Formula  Space group  System  Method  Result
tungsten diphosphide  Cmc21  applied [100]–[001] shear of +3.6%  vdW-DF-cx  density of states within about 0.2 eV of the Fermi level 0.178 states/eV per atom
MgZrAg2 intermetallic  P4/mmm  -  r2SCAN  mean Bader charge (Mg) 1.54 e; mean Bader charge (Zr) 1.26 e; mean Bader charge (Ag) -1.40 e
SrHgGeSe4  Ama2  -  r2SCAN+rVV10 shifted to the HSE06 gap  calculated onset above band gap 0.60 eV; onset of direct absorption at 10 per μm 2.93 eV; direct absorption at 589 nm 0.00 per μm; efficiency of an ideal solar cell 0.5 μm thick by direct absorption 10.2 %
sodium mercury fluoride Na6HgF8  Fm-3m  -  r2SCAN  electrons per atom (filled shells, Hg 5d) 9.9; band centre from the valence band top (filled shells, Hg 5d) -3.99 eV; electrons per atom (filled shells, F 2p) 5.8; band centre from the valence band top (filled shells, F 2p) -2.01 eV